Mn<sub>5</sub>FeCo<sub>6</sub> in #65 by r2SCAN → nearest neighbours (Fe–Co) 2.44 Å, nearest neighbours (Mn–Co) 2.45 Å
SrCuSb in P63/mmc, holes by r2SCAN with spin–orbit coupling (remark: The undoped crystal's own electrons and holes change the coefficient by 10 μV/K or more up to 10¹⁹ per cm³ at 300 K, up to 10¹⁹ at 600 K and up to 10²⁰ at 900 K, and the second set's often at heavier doping and lower temperature too. Those values hang on the overlap, and on giving electrons and holes the same relaxation time. r2SCAN can close a real gap. HSE06 gives these bands a gap of 0.23 eV) → Seebeck coefficient at 900 K (doping 1e+18 per cm³) 17 μV/K, Seebeck coefficient at 900 K (doping 1e+19 per cm³) 25 μV/K, Seebeck coefficient at 900 K (doping 1e+20 per cm³) 77 μV/K
Li<sub>2</sub>NiBr<sub>5</sub> in #8 by HSE06 → largest spin moment on one atom 0.991 μB
magnesite (MgCO<sub>3</sub>), Li interstitial by r2SCAN with HSE06 band edges (remark: further charges may be stable) → zero phonon line (hole capture at charge 0) 4.98 eV, relaxation energy (hole capture at charge 0) 2.14 eV, mean phonon energy (hole capture at charge 0) 99 meV, lower bound on the Huang Rhys factor (hole capture at charge 0) 21.6, classical barrier to nonradiative capture (hole capture at charge 0) 0.94 eV, emission peak if radiative (hole capture at charge 0) 2.84 eV
Sr2ScGaO5 in Ima2, Sr on Sc's site by r2SCAN with HSE06 band edges (remark: further charges may be stable) → transition level above valence band (0/-1) 1.09 eV, transition level below conduction band (0/-1) 3.42 eV
tetragonal SrC<sub>2</sub>, valence-band holes by HSE06 with spin–orbit coupling → Seebeck coefficient at 600 K (doping 1e+18 per cm³) 796 μV/K, Seebeck coefficient at 600 K (doping 1e+19 per cm³) 598 μV/K, Seebeck coefficient at 600 K (doping 1e+20 per cm³) 400 μV/K, Seebeck coefficient at 600 K (doping 1e+21 per cm³) 214 μV/K
Nb<sub>2</sub>Ni<sub>3</sub>Ru<sub>3</sub> in #47 by r2SCAN → shear modulus 122 GPa, Young's modulus 316 GPa, Poisson ratio 0.29, density 10.4 g/cm³, hydrostatic bulk modulus 254 GPa, universal anisotropy index 0.61
TaSn2Pt2Se10 in P-3m1 by r2SCAN+D3(BJ) → lattice constant a 3.718 Å, lattice constant c 29.37 Å, density 7.546 g/cm³, mean distance to the nearest neighbour 2.604 Å, shortest distance from Sn to its first shell of neighbours 2.683 Å, longest distance from Sn to its first shell of neighbours 2.684 Å
Pd<sub>3</sub>Se<sub>8</sub> in #148 by phonons alone in r2SCAN, at 300 K → mean free path of electrons at 300 K in r2SCAN, with any correction for spin-orbit coupling 2.9 nm, phonon-limited resistivity at 300 K in r2SCAN, with any correction for spin-orbit coupling 97.85 μΩ cm
La<sub>7</sub>Ir<sub>4</sub>Pd in #8 by r2SCAN → field gradient Vzz (Pd) 2.63 ×10²¹ V/m², field gradient's asymmetry (Pd) 0.49, quadrupole coupling size (Pd) 42.0 MHz, highest NQR line (Pd) 12.1 MHz
RuPdGa<sub>2</sub> in #225 by MACE-MPA-0 (machine-learned potential) → volume 14.1 Å³ per atom
ML MoSi<sub>2</sub>N<sub>4</sub> supported on Cu (100) by r2SCAN+rVV10 → unrelaxed work of separation 0.501 J/m², spacing 2.845 Å, work function of the contact 4.601 eV, change of vacuum level on adding the sheet -0.989 eV
tetragonal ZrO<sub>2</sub> (100) grown on cubic BP (110) by r2SCAN+rVV10 with HSE06 band edges → valence offset (film less substrate) -2.53 eV, conduction offset (film less substrate) 1.21 eV
Na2CuAs in Cmcm by LDA → lowest optical phonon at the zone centre (negative if imaginary) 94.83 cm⁻¹
Sc<sub>2</sub>(SeO<sub>3</sub>)<sub>3</sub> in #176, Zr-on-Sc substitution, under the most favorable growth conditions for the defect by r2SCAN with HSE06 band edges → formation energy with Fermi level at valence band top (charge +1) -2.12 eV, formation energy with Fermi level at valence band top (charge 0) 1.98 eV, formation energy with Fermi level at valence band top (charge -1) 5.80 eV
rhombohedral LaAlO3 in R-3c, Ca on La's site next to a vacancy of Al by r2SCAN (remark: a level of Ca_La–v_Al may be missing) → binding energy (positive if they attract) (Ca_La(-1) + v_Al(-3) → Ca_La–v_Al(-4)) -0.45 eV
Hf<sub>7</sub>ZrO<sub>16</sub> in #119, electrons in the conduction band by r2SCAN with spin–orbit coupling → highest power factor over relaxation time (300 K) 9.8 ×10¹⁰ W/(m K² s), highest power factor over relaxation time (600 K) 19 ×10¹⁰ W/(m K² s), highest power factor over relaxation time (900 K) 22 ×10¹⁰ W/(m K² s)
orthorhombic perovskite CaZrS<sub>3</sub>, Li-on-Ca substitution, under the most favorable growth conditions for the defect by r2SCAN with HSE06 band edges → formation energy with Fermi level in mid gap 0.80 eV
Ba<sub>7</sub>Ga<sub>4</sub>Ge<sub>9</sub> in #42 by r2SCAN → states at the Fermi level per eV per atom of its element (Ba 5d) 0.49, states at the Fermi level per eV per atom of its element (Ga 4s) 0.060, states at the Fermi level per eV per atom of its element (Ga 4p) 0.18, states at the Fermi level per eV per atom of its element (Ge 4s) 0.036, states at the Fermi level per eV per atom of its element (Ge 4p) 0.27
CO<sub>2</sub> in #33 by HSE06+BSE → binding energy of the lowest direct exciton 1.691 eV, energy of the lowest bright exciton 8.668 eV, refractive index at 589 nm with excitons 1.813 [measured: CO2 (solid, Pa-3): refractive index = 1.41 (at 589 nm)]
K2CdCl2Br2 in I4/mmm by SOGGA → elastic constant C33 36.23 GPa, elastic constant C44 4.90 GPa, Poisson's ratio (Hill average) 0.329, longitudinal speed of sound in a polycrystal 3.157 km/s, transverse speed of sound in a polycrystal 1.594 km/s, elastic Debye temperature 169.6 K
Na6PdF8 in Fm-3m by r2SCAN → formation energy -2.65 eV per atom
α2-Ti<sub>3</sub>Al (0001)/matlockite-type PbBrF (001) Schottky contact by r2SCAN+rVV10 with HSE06 band edges (remark: this method failed a lab check: a barrier's change between two metals on one substrate) → hole barrier 2.64 eV
Ca<sub>2</sub>AuCu<sub>4</sub>As<sub>3</sub> in #115, -1.2% (001) biaxial strain by v2-sregTM → density of states within about 0.2 eV of the Fermi level 0.296 states/eV per atom